[r2SCAN meta-GGA] pyrite-type manganese ditelluride: crystal density = 6.13 g/cm^3, E_hull (compound itself excluded from the hull) = 0 meV atom⁻¹, cohesive energy = 2.99 eV atom⁻¹, electronic DOS g(E_F) = 0.02 per eV per atom; vs observed: density 6.15 g/cm³ (from lattice constant)
[r2SCAN+rVV10] stannous bromide (SnBr₂) in No. 62: crystal density = 4.95 g/cm^3, E_hull (compound itself excluded from the hull) = -212 meV atom⁻¹, cohesive energy = 2.98 eV atom⁻¹; vs observed: density 4.923 g/cm³, cohesive energy 193 kcal/mol (298 K)